Simulation summary

| Formula | Space group | Case | Method | Remark | Most favorable charge state for all EF from VBM to CBM [e] |
|---|---|---|---|---|---|
| zinc blende GaAs | F-43m, No. 216 | B-Te pair (B_{Ga}–Te_{As}) | HSE06 hybrid DFT | shallow levels aren't counted | 1 |
| diamond cubic Si | Fd-3m | interstitial O next to interstitial O | HSE06 hybrid DFT | shallow levels aren't counted | 0 |
| β-Ga2O3 | C2/m, No. 12 | In-H pair (In_{Ga}–H_{i}) | HSE06 hybrid DFT | shallow levels aren't counted | 1 |
| wurtzite ZnO | - | Al-Ga pair (Al_{Zn}–Ga_{Zn}) | HSE06 hybrid DFT | shallow levels aren't counted | 2 |